First-principles data

r²SCAN shifted to the HSE06 gap predicts that Na2O4SrTh (P2/m) has a refractive index for 589 nm light polarised at an angle of 35° to the a-axis of 1.77, a refractive index nb at 589 nm of 1.86 and a RI at 589 nm (15° from the c axis) of 1.88. r²SCAN predicts that the (11-20) face of AgLa3S7Si (P63) (terminated by a half layer of Ag2Si2S2, with S beneath, from the bulk band edges) has a surface electron affinity χ of 3.6 eV. r²SCAN predicts that Ga8PtSc2 (P4/mmm) has an ωp of 5.28 eV, a √⟨v_F²⟩ of 7.35 ×10⁵ m/s, an interconnect figure of merit ρλ of 13.8 ×10⁻¹⁶ Ω m², a minimum plasma frequency of 3.74 eV, a Drude plasma energy (maximum over directions) of 5.90 eV and a figure of merit ρλ along the optimal transport axis of 11.4 ×10⁻¹⁶ Ω m². r²SCAN predicts that Au2NRhSr6 (P21/c) has a density of states at the Fermi level with spin-orbit coupling of 0.52 per eV per atom. TM gives HfRuTi4 (P4/mmm) an E_form of -0.2 eV per atom. r²SCAN+rVV10 with HSE06 band edges gives the point defect F_Se in As2Se3 (C2/m) (site 4i at 0.27 0 0.33) a 0–0 transition energy for electron capture starting from charge state 0 of 0.80 eV, a reorganisation energy λ for electron capture by a centre of charge 0 of 0.43 eV, an average vibrational quantum for electron capture by a centre of charge 0 of 14 meV, a Huang–Rhys factor (lower bound) for electron capture in the 0 charge state of 30.8, a classical nonradiative multiphonon (NMP) barrier for electron capture in charge state 0 of 0.08 eV and a free-to-bound emission peak (radiative electron capture, initial q = 0) of 0.36 eV. r²SCAN+rVV10 gives Li2Sn(OH)6·2H2O (P21/c) a constant-volume specific heat capacity at 298 K of 0.946 J/g·K. r²SCAN + spin-orbit coupling predicts that N2NaV (I-42d) has a spin-splitting energy ΔE (VB) of 0.00 meV and a spin splitting of the conduction band of 0.00 meV. r²SCAN predicts that the (0001) surface of AcOF (R-3m) has a surface ionization energy of 5.4 eV. r²SCAN predicts that YGeSi (Cmcm) has a mean atomic volume of 21 A^3/atom. HSE06 + spin-orbit coupling predicts that p-type transport in HgO7P2Pd (C2/c) (remark: The holes are so heavy that they may hop rather than move in bands, which the calculation assumes) has a maximum S²σ/τ at 300 K of 12 ×10¹⁰ W/(m K² s), a maximum S²σ/τ at 600 K of 14 ×10¹⁰ W/(m K² s) and a maximum S²σ/τ at 900 K of 12 ×10¹⁰ W/(m K² s). r²SCAN predicts that Sb2SnZr2 (P4/mbm) has a wavelength of the dip in reflectivity of 540 nm and a reflectance at the dip of 46 %. WC predicts that CGaMnZr (P-6m2) (on the lattice of TiMnGaC) has a DOS within ~0.2 eV of EF of 0.586 states/eV per atom, a spin polarisation near the Fermi level of -20.73 %, a largest local spin magnetic moment μ_spin of 1.006 μB, a magnetocrystalline anisotropy energy (MAE, easy axis positive) of -0.046 meV/atom, a uniaxial magnetocrystalline anisotropy constant Ku (positive for easy axis) of -0.619 MJ/m³ and a M_orb for the most magnetic atomic species of 0.005 μB. r²SCAN predicts that GeIn2Se (I-42d) has a density of 5.35 g/cm^3 and a cohesive energy per atom of 3.14 eV per atom. r²SCAN+rVV10 predicts that the (110) face of BaGeS4Si (P21/m) (S-terminated, with S and BaGe beneath) has a surface relaxation Δz of the outer S atoms (relative to the slab center, outward positive) of 0.06 angstrom. r²SCAN with HSE06 band edges gives the point defect C_P in alpha-CdP2 (site 4a at 0.01 0.73 0.15, in the growth that favours it most) a formation energy in the +1 charge state with the Fermi level at the valence band maximum of 2.16 eV, a formation energy in the 0 charge state with the Fermi level at the valence band maximum of 2.63 eV and a formation energy in the -1 charge state with the Fermi level at the valence band maximum of 3.20 eV. rVV10 gives AsBi2ScSe4Te2 (Cm) a Γ-point frequency of the computational cell's topmost phonon branch of 222.1 1/cm and a mixing enthalpy with respect to Cm ScAs3Se4Te2 and Cm ScBi3Se4Te2 of 23.10 meV/atom. r²SCAN+rVV10 predicts that Ag(110) deposited on SrCaGe(001) has a shortest film–substrate distance of 2.56 angstrom and an interface dipole Δ of 1.77 eV. r²SCAN+rVV10 gives Ba5I2Pb2 (Cmce) an electric field gradient Vzz at Pb of 15.6 ×10²¹ V/m², a quadrupole asymmetry parameter for lead of 0.54, an electric field gradient Vzz at I of -2.37 ×10²¹ V/m², a quadrupole asymmetry parameter for iodine of 0.53, an I quadrupolar coupling constant CQ (absolute value) of 39.4 MHz and a highest I NQR frequency of 11.3 MHz. r²SCAN + spin-orbit coupling gives Al2CrInS6 (C2/c) an anisotropy constant K of 0.013 MJ/m³, a magnetocrystalline anisotropy (MCA) of 0.017 meV per magnetic atom and a net spin magnetization of 0.17 T. RS-DDH predicts that B2Li2S3Se (C2) has a theoretical band-gap energy of 3.5 eV. r²SCAN+U gives Li2O9S2V (I4cm) a magnetic moment of 0.0 μ_B/atom. HSE06 gives Be5Cd3S4Se4 (P3m1) (at 12 GPa) a relative volume change of -12.79 %. r²SCAN+U shifted to the HSE06 gap predicts that CrO6ScTe (P-31c) has a refractive index at 589 nm (E ⊥ c) of 2.08 and a refractive index nc at 589 nm of 1.98.